Calculated properties

At the HSE06 level, the Ba-Pt-Zn-Al compound BaPtZnAl2 (I4mm) shows a unit cell volume of 221.2 Å³ and a number of atoms in the cell of 10.
According to PBEsol+U, NbSrNO2 (I4cm) has a unit cell volume of 262.0 Å³ and a number of formula units Z of 4.
At the rev-vdW-DF2 level, Ti3Re2Cd (P4/mmm) shows a volume of the conventional unit cell of 96.96 Å³ and a number of formula units Z of 1.
At the HSE06+D3 level, CsZnInAs2 (cesium zinc indium arsenide) (I-4m2) shows a unit cell volume of 265.6 Å³ and a number of formula units Z of 2.
At the r²SCAN level, cubic SnO2 (Pa-3) shows a unit cell volume of 132.7 Å³ and a number of formula units Z of 4.
According to rigid-ion Morse (force field), MgZnO2 (Pna21) has a unit cell volume of 189.6 Å³ and a number of formula units Z of 4.
At the GGA-PBEsol level, MgZn2O3 (Imm2) shows a unit-cell volume (12 atoms) of 141.7 Å³.
According to r²SCAN, HfTaSe (P4/nmm) has a unit cell volume (Z = 2) of 123.1 Å³ and a volume per atom of 20.51 Å³.
According to optB86b-vdW, AlZn2AgSe2S2 (Fmm2) has a unit cell volume of 707.0 Å³, a number of atoms in the cell of 32 and a volume per atom of 22.09 Å³.
At the r²SCAN level, Cu3C (copper carbide) (R-3c) shows a volume of the unit cell (hexagonal axes, Z = 6) of 267.4 Å³ and a volume per atom of 11.14 Å³.
According to HSE06, In2TlRbICl3 (Pm) has a cell volume (8 atoms) of 311.7 Å³.
According to MACE-MPA-0 (machine-learned potential), FePtCu (Imm2) has a cell volume V of 80.50 Å³, a number of formula units Z of 2 and a volume per atom of 13.42 Å³.
At the r2SCAN+rVV10 level, 2H-TaS2 (P63/mmc) shows a cell volume of 118.4 Å³ and a number of atoms in the cell of 6.
At the r²SCAN level, LiAlW2N4 (lithium aluminum tungsten nitride) (Pnnm) shows a cell volume V (16 atoms) of 145.0 Å³.
According to GGA-PBEsol, A-type Y2O3 has a conventional cell volume of 66.26 Å³ and a number of atoms in the cell of 5.
At the r²SCAN level, CMo2 (P-3m1) shows a volume of the conventional unit cell of 37.59 Å³, a number of formula units Z of 1 and a volume per atom of 12.53 Å³.